First-principles data

According to r²SCAN, the 121Sb Mössbauer spectrum of BaCu2SbAs in P4/nmm has an isomer shift against InSb (Sb) of 1.25 mm/s, a quadrupole coupling (Sb) of -2.29 mm/s, a field gradient Vzz (Sb) of 5.23 ×10²¹ V/m² and a field gradient's asymmetry (Sb) of 0.00.

According to r²SCAN+rVV10, the 121Sb Mössbauer spectrum of ZrSbSe4 in C2/m has an isomer shift against InSb (Sb) of -3.24 mm/s, a quadrupole coupling (Sb) of -1.91 mm/s, a field gradient Vzz (Sb) of 4.36 ×10²¹ V/m² and a field gradient's asymmetry (Sb) of 0.21.

At the r²SCAN+rVV10 level, the Mössbauer hyperfine parameters of 121Sb in Gd5Sb3 in P63/mcm, no. 193 shows an isomer shift against InSb (Sb) of 1.62 mm/s, a quadrupole coupling (Sb) of -2.86 mm/s, a field gradient Vzz (Sb) of 6.51 ×10²¹ V/m² and a field gradient's asymmetry (Sb) of 0.33.

According to r²SCAN, the 121Sb Mössbauer spectrum of SrSbO2Cl in Cmcm has an isomer shift against InSb (Sb) of -2.73 mm/s, a quadrupole coupling (Sb) of 13.49 mm/s, a field gradient Vzz (Sb) of -30.8 ×10²¹ V/m² and a field gradient's asymmetry (Sb) of 0.22.

At the r²SCAN+rVV10 level, the Mössbauer hyperfine parameters of 121Sb in ZnNaSbS3 in P21/m, no. 11 shows an isomer shift against InSb (Sb) of -6.17 mm/s, a quadrupole coupling (Sb) of 10.59 mm/s, a field gradient Vzz (Sb) of -24.2 ×10²¹ V/m² and a field gradient's asymmetry (Sb) of 0.10.

According to r²SCAN+rVV10, the Mössbauer hyperfine parameters of 121Sb in Au3K2RbSb2 in R-3m, no. 166 has an isomer shift against InSb (Sb) of 0.78 mm/s, a quadrupole coupling (Sb) of -1.40 mm/s, a field gradient Vzz (Sb) of 3.19 ×10²¹ V/m² and a field gradient's asymmetry (Sb) of 0.00.

According to r²SCAN, the Mössbauer hyperfine parameters of 121Sb in MgNi2Fe3SbP6O24 in P1, no. 1 has an isomer shift against InSb (Sb) of 9.29 mm/s, a quadrupole coupling (Sb) of 1.77 mm/s, a field gradient Vzz (Sb) of -4.05 ×10²¹ V/m² and a field gradient's asymmetry (Sb) of 0.35.

At the r²SCAN+rVV10 level, the Mössbauer hyperfine parameters of 121Sb in Sn3NaSbTe5 in R3m, no. 160 shows an isomer shift against InSb (Sb) of -6.79 mm/s.

According to r²SCAN+rVV10, the Mössbauer hyperfine parameters of 121Sb in Tl2CsSbO4 in Pmn21, no. 31 has an isomer shift against InSb (Sb) of 5.87 mm/s, a quadrupole coupling (Sb) of 3.50 mm/s, a field gradient Vzz (Sb) of -7.99 ×10²¹ V/m² and a field gradient's asymmetry (Sb) of 0.67.